Calculated properties

formula & space group & case & theory & remark & result \\
\hline
CrPt5 & Cmmm & - & MACE-MPA-0 (machine-learned potential) & without LO-TO splitting & highest zone-center phonon frequency 195 cm⁻¹ \\
BeZnSi2As4 & I-4 & - & r²SCAN & - & static dielectric constant 11.6 \\
Fm-3m PbTe(100) on R-3m NaRhO2(10-14) & - & - & r2SCAN+rVV10 with HSE06 band edges & - & valence offset (film less substrate) 0.449 eV; conduction offset (film less substrate) -2.41 eV \\
YSe2 & P21/c & (100)-oriented surface, terminated by Se over Y & r²SCAN & - & surface energy 0.54 J/m² \\
ordered Ga0.75Al0.25N & P-43m & conduction electrons & HSE06 with spin–orbit coupling & - & Seebeck coefficient at 900 K (doping 1e+18 per cm³) -454 μV/K; Seebeck coefficient at 900 K (doping 1e+19 per cm³) -260 μV/K; Seebeck coefficient at 900 K (doping 1e+20 per cm³) -100 μV/K \\
GaCa3Sb3 & Cmce & - & r2SCAN+rVV10 & - & nearest neighbours (Ga–Sb) 2.65 Å; nearest neighbours (Ca–Ga) 3.07 Å; nearest neighbours (Ca–Sb) 3.16 Å \\
Co9HfSc2 & R-3m & - & r²SCAN & - & log moment slope with log volume 0.93; hydrostatic bulk modulus 151 GPa \\
B5PAsSb3 & R3m & - & HSE & - & computed band gap 1.13 eV \\